DFT results

bixbyite In2O3 (space group Ia-3), Sn on In's site, site 8a at 0 0 0 by r2SCAN with HSE06 band edges (remark: further charges may be stable; Its formation energy is below zero at every Fermi level, so either the crystal takes up this defect in bulk, or a competing phase that would limit it isn't listed) => (1+/0) defect level below the bottom of the conduction band 0.03 eV